{"compound": "Ti3Pd", "space_group": "I4/mmm", "method": "EAM (force field)", "remark": "doubtful: it relaxed to a cell whose proportions differ from the given one's by over 8%", "volume of the conventional unit cell [Å³]": 139.0, "number of atoms in the cell": 8}
{"compound": "Ti4GaC2", "space_group": "R-3m", "method": "r2SCAN", "volume of the conventional unit cell (hexagonal axes) [Å³]": 282.2, "number of formula units Z": 3}
{"compound": "Ag4AsF", "space_group": "R-3m", "method": "PET-MAD-S 1.6 (machine-learned potential)", "unit cell volume (hexagonal axes) [Å³]": 311.7, "number of formula units Z": 3, "volume per atom [Å³]": 17.32}
{"compound": "Co4ZnAl3", "space_group": "P4/mmm", "method": "PBEsol", "unit-cell volume [Å³]": 89.97, "number of atoms in the cell": 8}
{"compound": "CoNiB", "space_group": "Fdd2", "method": "PBEsol", "conventional cell volume [Å³]": 436.6, "number of atoms in the cell": 48}
{"compound": "NaV2O5", "space_group": "Pmmn", "method": "r²SCAN+rVV10", "conventional cell volume [Å³]": 188.0, "number of atoms in the cell": 16}
{"compound": "Y2ScInN4", "space_group": "I-4m2", "method": "MACE-MPA-0 (machine-learned potential)", "volume of the unit cell (16 atoms) [Å³]": 216.1}
{"compound": "Y4BiTe3", "space_group": "Cmmm", "method": "r2SCAN", "cell volume V (16 atoms) [Å³]": 477.8, "volume per atom [Å³]": 29.86}
{"compound": "CaCuP2O7", "space_group": "P21/c", "method": "RPBE", "volume of the conventional unit cell [Å³]": 571.6, "number of formula units Z": 4}
{"compound": "Pb3ZrTi2O9", "space_group": "Pmm2", "method": "PBEsol", "cell volume [Å³]": 199.8, "number of formula units Z": 1}
{"compound": "TiTaC2", "space_group": "P63mc", "method": "PBE", "cell volume V [Å³]": 99.42, "number of atoms in the cell": 8, "volume per atom [Å³]": 12.43}
{"compound": "Be3SiB2", "space_group": "Pn-3m", "method": "r2SCAN", "cell volume V [Å³]": 102.1, "number of formula units Z": 2}
{"compound": "Li2Mn3CuP3", "space_group": "Pmmn", "method": "r2SCAN", "unit cell volume (Z = 2) [Å³]": 266.8, "volume per atom [Å³]": 14.82}
{"compound": "CuO", "space_group": "P42/mmc", "method": "PBEsol+D3", "cell volume V [Å³]": 42.58, "number of atoms in the cell": 4, "volume per atom [Å³]": 10.65}
{"compound": "Pt2Ti3Al5", "space_group": "P4/mmm", "method": "MACE-MPA-0 (machine-learned potential)", "unit cell volume [Å³]": 154.8, "number of formula units Z": 1}
{"compound": "Hf3AlC", "space_group": "Pm-3m", "method": "r2SCAN", "volume of the unit cell (Z = 1) [Å³]": 87.95, "volume per atom [Å³]": 17.59}